First-principles data

## LiBiSSe (space group #160)
PET-OMAD-S (machine-learned potential) results
lowest ω_opt(Γ) (< 0 if imaginary): 78.97 1/cm

## MgPbSSe (space group #160), +2.4% axial strain in the [0001] direction
GGA-PBEsol results
lowest ω_opt(Γ) (< 0 if imaginary): 71.83 1/cm

## Li4AgAu3S4 (space group C2/m)
r²SCAN results
lowest ω_opt(Γ) (< 0 if imaginary): 20.36 1/cm

## Nb2Ti2C3 (space group #160)
GGA-PBEsol results
lowest ω_opt(Γ) (< 0 if imaginary): 79.17 1/cm

## InGa3Al2P6 (space group #8)
PET-OMAD-S (machine-learned potential) results
lowest ω_opt(Γ) (< 0 if imaginary): 52.06 1/cm

## ThSiSe (space group #139), under +3% shear between [110] and [001]
HSE results
lowest ω_opt(Γ) (< 0 if imaginary): -243.3 1/cm

## MoTlOCl4 (space group #5)
rVV10 results
lowest ω_opt(Γ) (< 0 if imaginary): 32.55 1/cm

## alpha-GaN
PBEsol+D4 results
lowest ω_opt(Γ) (< 0 if imaginary): 136.1 1/cm